r²SCAN run on MgAgAs-type ErNiSb finished: rms vibrational amplitude of erbium along a single axis at T = 298 K = 0.069 angstrom, rms vibrational amplitude of nickel along a single axis at T = 298 K = 0.080 angstrom, rms vibrational amplitude of antimony along a single axis at T = 298 K = 0.068 angstrom